Calculated properties

TaVRh₂ (No. 123) by DFT (r2SCAN) → orbital-resolved DOS at E_F for Ta 5d (eV⁻¹ per Ta atom) 0.58, orbital-resolved DOS at E_F for V 3d (eV⁻¹ per V atom) 1.12, orbital-resolved DOS at E_F for Rh 4d (eV⁻¹ per Rh atom) 0.32
Zr2NiSi3 (Fmmm) by DFT (r2SCAN) → absorptive part ε_2 of the interband dielectric function averaged from 800 to 2500 nm 36
Mn₄Rh₄BiSb₃ (No. 215) by hybrid DFT (HSE06) → density of states N(E) averaged over approximately E_F ± 0.4 eV 0.507 states/eV per atom, near-E_F spin polarization -1.94 %, max. Γ phonon freq. (computed cell) 209.6 cm^-1, highest spin moment of any atom 4.362 Bohr magnetons, formation energy referenced to the F4̄3m phases of MnRhSb and MnRhBi 1.536 meV/atom
YbIrSb (No. 62) by DFT (r2SCAN) → occupation n_5d per Yb atom 2.0, occupation n_4f per Yb atom 13.6, Yb 4f-band center vs. E_F (occupied states) -0.57 eV, occupation n_5d per Ir atom 8.2, Ir 5d-band center vs. E_F (occupied states) -2.56 eV, occupation n_5s per Sb atom 1.3
AgIn₃P₂Se₂ (No. 115), CB electrons by HSE06 + SOC → thermoelectric power (TEP) at 900 K with doping of 1e+18 per cubic centimetre -343 uV/K, thermoelectric power (TEP) at 900 K with doping of 1e+19 per cubic centimetre -166 uV/K
HfAl₂F₈ (No. 12), ε_biax = +2% in the (010) plane by GLLB-SC (remark: doubtful) → harmonic average of the effective mass of holes over crystal directions 3.097 m₀
HfO₂ (No. 29), W_Hf center by hybrid DFT (HSE06) (remark: further charges may be stable) → zero-phonon line (ZPL) for hole capture at q = 0 3.22 eV, structural relaxation energy after a defect of charge 0 captures a hole 0.93 eV, mean energy of the phonons coupled to hole capture by a centre of charge 0 76 meV, lower limit on the Huang–Rhys factor for hole capture by a center of charge 0 12.4, classical nonradiative hole-trapping barrier (defect charge 0 before capture) 1.40 eV, photoluminescence peak energy for radiative recombination of a valence-band hole with the defect in charge state 0 2.29 eV
SrAg₂MnBr₈ (No. 10) by hybrid DFT (HSE06) → maximum absolute local magnetic moment on Mn (atomic-sphere integration) 4.29 Bohr magnetons, maximum absolute local magnetic moment on Ag (atomic-sphere integration) 0.21 Bohr magnetons, maximum absolute local magnetic moment on Br (atomic-sphere integration) 0.19 Bohr magnetons
Sr2Sb2O2S3 (C2/m), -1.2% biaxial strain in the (001) plane by DFT (r2SCAN) → energy relative to the unstrained structure 2.322 meV/atom, direction-averaged in-plane stress σ_ip (positive for tension) -1.437 GPa
ordered Hf₀.₅Zr₀.₅O₂ (No. 7), Ga_Hf-Si_Hf pair, ordered alloy structure by PBE0 (remark: some electrons of Ga_Hf–Si_Hf(-3) may be the host's own; some electrons of Si_Hf(-2) may be the host's own) → pair binding energy (Ga_Hf′ + Si_Hf′′ ⇌ (Ga_Hf–Si_Hf)′′′, energy released on pairing) 0.20 eV
Sc₆Cu₅Si (No. 65) by DFT (r2SCAN) → orbital-resolved DOS at E_F for Sc 3d (eV⁻¹ per Sc atom) 0.77, orbital-resolved DOS at E_F for Cu 3d (eV⁻¹ per Cu atom) 0.10, orbital-resolved DOS at E_F for Si 3p (eV⁻¹ per Si atom) 0.19
BaB₅C₂N₂H₃ (No. 8) by DFT (r2SCAN) → calculated electronic band gap 1.77 eV
ordered Ga₀.₂₅Al₀.₇₅P (No. 215), Cu_Al center by the study of a defect (r2SCAN, against HSE06's band edges, with one trapped carrier's self-interaction removed) → energy of formation of the defect with the Fermi energy at the gap centre, in the growth limit that favours it 1.48 eV
Ti5C4N (R-3m) by DFT (r2SCAN) → orbital-resolved DOS at E_F for Ti 3d (eV⁻¹ per Ti atom) 0.27, orbital-resolved DOS at E_F for C 2p (eV⁻¹ per C atom) 0.13, orbital-resolved DOS at E_F for N 2p (eV⁻¹ per N atom) 0.077
LaFeF6 (Fm-3m) by DFT (r2SCAN) → highest spin moment of any atom 4.198 Bohr magnetons
SiO₂ (No. 139) by DFT (r2SCAN) → energy spacing of the two uppermost valence bands 0.07 eV
CoMnCr₄S₈ (No. 216) by DFT (r2SCAN) → electron band mass 1.40 m₀
Rb4ThMo4O16 (C2/c), Ho on Th's site by r2SCAN with HSE06 band edges → zero-phonon line energy E_ZPL for capture of an electron by the defect with charge 0 3.69 eV, relaxation energy for electron capture in charge state 0 1.51 eV, avg. phonon energy (e⁻ capture at q = 0) 50 meV, classical CC-diagram barrier to nonradiative electron trapping by a defect of charge 0 0.79 eV, emission peak energy for radiative electron capture in charge state 0 2.18 eV, spectral width of the emission at room temperature (e⁻ capture, initial q = 0) 0.75 eV
GePb₂Te₃ (No. 12), lattice parameters set to GeSn₂Te₃ values by PET-OMat-S (machine-learned potential) (remark: without LO-TO splitting) → highest Γ-point phonon frequency 144 cm^-1
RbICl₂ (No. 166) by rMS-RPBEl (remark: doubtful) → harmonic average of the effective mass of holes over crystal directions 2.307 m₀
BiAlO₃ (No. 54) by DFT (r2SCAN) → mean Bader effective charge Q_B of Bi 1.96 e, mean Bader effective charge Q_B of Al 2.57 e, mean Bader effective charge Q_B of O -1.51 e
half-Heusler HfIrBi (F-43m) by DFT (r2SCAN) → σ_abs/V for a small spherical nanoparticle in water at λ = 400–700 nm 4.5 μm²/μm³, σ_abs/V for a small spherical nanoparticle in water at λ = 700–1350 nm 1.5 μm²/μm³
CoPO4 (P21) by r2SCAN+U → volume 15.3 Å^3/atom
GaAl₇N₇As (No. 6) by DFT-PBEsol → calculated energy gap between occupied and unoccupied states 0.000 eV